Simulation summary

1. BaZrP2O8 (space group P-3m1): HSE06 hybrid DFT unit cell volume (12 atoms) 183.1 Å³
2. ZrHfO$_{4}$ (space group Pmmm): r2SCAN meta-GGA unit cell volume 151.7 Å³, number of formula units Z 2, volume per atom 12.64 Å³
3. IrPdSi$_{2}$ (space group Pmm2): DFT (PBE) unit cell volume 56.28 Å³, number of atoms in the cell 4
4. CaPdSb (space group Pnma): r2SCAN+rVV10 unit cell volume 267.8 Å³, number of atoms in the cell 12, volume per atom 22.32 Å³
5. MgBeS$_{2}$ (space group Pna2$_{1}$): r2SCAN+rVV10 unit cell volume (16 atoms) 289.0 Å³
6. YZrB4 (space group Immm): DFT (PBEsol) unit cell volume (Z = 2) 130.6 Å³, volume per atom 10.88 Å³
7. Zr$_{3}$TiPd$_{2}$ (space group Amm2): HSE06 hybrid DFT unit cell volume 227.8 Å³, number of formula units Z 2, volume per atom 18.98 Å³
8. CuPtSn8 (space group C222): r2SCAN meta-GGA unit cell volume (Z = 2) 479.6 Å³